compound; space group; functional; ν_H; longitudinal sound velocity v_l (polycrystalline) [km/s]; transverse sound velocity v_t of the polycrystalline aggregate [km/s]; Θ_D (elastic) [K]
MoCoSi; F-43m, #216; HSE06; 0.318; 6.951; 3.588; 498.8
TiTaNb2; Pmmm, #47; PBEsol; 0.384; 4.784; 2.079; 270.7
Y2ZnSb; Amm2, #38; PBEsol; 0.250; 4.624; 2.669; 303.7
IrAu7; Fm-3m, #225; vdW-DF2; 0.433; 2.784; 0.956; 119.1